First-principles data

Q: What does r2SCAN+rVV10 give for Sr2PbI6 [C2/m, No. 12]?
A: The energy above the convex hull is 10 meV per atom, the cohesive energy is 3.28 eV per atom, the crystallographic density Dx is 4.74 g/cc and the formation energy E_f calculated with spin–orbit coupling (SOC) is -1.488 eV per atom.

Task: estimate the r2SCAN+rVV10 result for amorphous Ga16Ge50S34 (at.%) (remark: a learned potential made the glass).
Answer: electronic dielectric constant 15.8 and total static dielectric constant 23.6

Task: estimate the r²SCAN result for Zr4FeZn3 [P4/mmm, No. 123].
Answer: formation energy from the elements -0.25 eV per atom

Task: estimate the r2SCAN with HSE06 band edges result for a C substitutional on O in 2H-AgCoO2.
Answer: (−1/−2) CTL above the VBM 2.44 eV and (−1/−2) CTL below the CBM 0.33 eV

Task: estimate the r2SCAN+rVV10 result for Ta4S9Br8 [I4mm, No. 107].
Answer: me* 3.50 m₀

Task: estimate the r2SCAN+rVV10 result for CsK2LaBr6 [R3].
Answer: energy above the convex hull 72 meV per atom, cohesive energy 3.66 eV per atom and crystallographic density Dx 3.32 g/cc

Q: What does r2SCAN + SOC give for holes in BaCaSi [Pnma] (remark: The undoped crystal's own electrons and holes change the coefficient by 10 μV/K or more up to 10¹⁹ per cm³ at 600 K and up to 10²⁰ at 900 K, and the second set's often at heavier doping and lower temperature too. Those values, of which some even have their sign reversed, hang on the gap, and on giving electrons and holes the same relaxation time. r2SCAN usually makes a gap too narrow. HSE06 gives these bands a gap of 0.68 eV)?
A: The peak τ-scaled power factor σS²/τ at 300 K is 7.6 ×10¹⁰ W/(m K² s) and the peak τ-scaled power factor σS²/τ at 600 K is 18 ×10¹⁰ W/(m K² s).

Q: What does r2SCAN+rVV10 shifted to the HSE06 gap give for K3CeP2 [Ibam, No. 72]?
A: The calculated absorption threshold measured from the band-gap energy is 0.26 eV, the threshold energy for direct absorption of 10 per micrometer is 3.13 eV, the direct optical absorption coefficient α at λ = 589 nm is 3.2 per μm and the ideal PCE at 0.5 μm absorber thickness (direct transitions only) is 18.7 %.

Q: What does r²SCAN give for ScIn2 [Cmmm]?
A: The plasma energy is 4.26 eV, the root-mean-square Fermi velocity is 5.88 ×10⁵ m/s, the interconnect figure of merit ρλ is 17.5 ×10⁻¹⁶ Ω m², the smallest principal plasma frequency is 3.60 eV, the Drude plasma energy (maximum over directions) is 5.04 eV and the resistivity × MFP along the best axis is 12.7 ×10⁻¹⁶ Ω m².

Q: What does r²SCAN give for VMo [Cmmm, No. 65]?
A: The colour parameter L* is 81, the a* (CIELAB colour) is -2, the CIELAB b* is 4 and the CIELAB chroma is 4.

Task: estimate the r²SCAN result for BaMgRuGa2 [P4/mmm, No. 123].
Answer: abs(CQ) for Mg 21.1 MHz, frequency of the uppermost Mg NQR line 6.32 MHz, main component Vzz of the EFG tensor at Ru 1.82 ×10²¹ V/m², EFG asymmetry (Ru) 0.00, abs(CQ) for Ru 20.2 MHz and frequency of the uppermost Ru NQR line 6.06 MHz

Task: estimate the r²SCAN result for DyMoO4Cl [C2/m, No. 12] (evaluated at temperature T = 300 K).
Answer: median mean free path Λ of thermal energy carriers 15 nm, median group speed of heat-conducting phonon modes 2.6 km s⁻¹ and τ_median of heat-conducting phonons 4.5 ps